First-principles data

Task: estimate the r2SCAN+rVV10 with HSE06 band edges result for the NbBO$_4$ (100) (I4$_1$/amd)/KH (110) (Fm-3m) interface.
Answer: valence band offset (NbBO$_4$ relative to KH) -0.79 eV and conduction band offset (NbBO$_4$ relative to KH) -0.99 eV